Simulation summary

crystal & space group & functional & result \\
\hline
ordered RuSi0.5Ge0.5 & #225 & PET-OMAD-S (machine-learned potential) & volume of the conventional unit cell 206.1 Å³; number of atoms in the cell 16 \\
BiInNa2Br6 & #146 & r2SCAN meta-GGA & volume of the conventional unit cell (hexagonal axes) 1018 Å³; number of formula units Z 3 \\
tungsten diarsenide & #205 & PET-MAD-S 1.6 (machine-learned potential) & unit cell volume (12 atoms) 238.4 Å³; volume per atom 19.87 Å³ \\
CdScCsF6 & #149 & DFT-LDA & unit cell volume (9 atoms) 169.0 Å³ \\
Ti2SrSi2 & #139 & r2SCAN meta-GGA & unit cell volume 209.9 Å³; number of formula units Z 2; volume per atom 20.99 Å³ \\
WGeSi & Cm & DFT-LDA & conventional cell volume (18 atoms) 250.0 Å³ \\
geikielite (magnesium titanate) & - & PET-OMat-S (machine-learned potential) & unit cell volume (hexagonal axes, Z = 6) 316.5 Å³; volume per atom 10.55 Å³ \\
RbLiZrF6 & P312 & r2SCANh & conventional cell volume (9 atoms) 153.0 Å³ \\
fluorite-type CoSi2 & Fm-3m & optB88-vdW & unit cell volume (Z = 4) 155.2 Å³; volume per atom 12.94 Å³ \\
RhPdAs & P4/nmm & SOGGA11 & volume of the conventional unit cell (Z = 2) 95.33 Å³ \\
HgTl2PbBr4 & C2/m & r2SCAN meta-GGA & cell volume 552.6 Å³; number of atoms in the cell 16; volume per atom 34.54 Å³ \\
ThTb6Se8 & #12 & r2SCAN meta-GGA & unit-cell volume (Z = 4) 1505 Å³ \\